Computed values

## yttrium iridium silicide (Y₂IrSi) (Amm2, No. 38), +1% [001] uniaxial strain
HSE06 results
min. optical phonon freq. at Γ (imag. as negative): 90.83 cm-1

## strontium indium tantalum oxide (Sr₂InTaO₆) (C2/m, No. 12), Sr_In
HSE06 results
(+1/0) charge transition level above the VBM: 0.70 eV
(+1/0) charge transition level below the CBM: 5.02 eV
(0/-1) charge transition level above the VBM: 0.73 eV
(0/-1) charge transition level below the CBM: 5.00 eV

## Cu3Au-type Pt₃Pb
r²SCAN results
modulus of rigidity: 46.8 GPa
Young's modulus: 130 GPa
Poisson ratio (ν): 0.39
density: 19.2 g/cm^3
bulk modulus of elasticity: 192 GPa
AU: 0.37

## Rb2NpO4 (I4/mmm)
r²SCAN+rVV10 results
remark: without scattering by spins
r2SCAN-BTE κl ∥ a at 300 K: 5.58 W/mK
b-axis κl at T = 300 K obtained by solving the BTE with the r²SCAN functional: 5.58 W/mK
c-axis lattice thermal conductivity at 300 K from the Boltzmann transport equation with r2SCAN: 2.10 W/mK
lattice contribution to the thermal conductivity at 300 K (directional average, single isotope per element, r2SCAN + BTE): 4.44 W/mK
highest principal lattice thermal conductivity (LTC) at 300 K from an r2SCAN phonon BTE calculation: 5.58 W/mK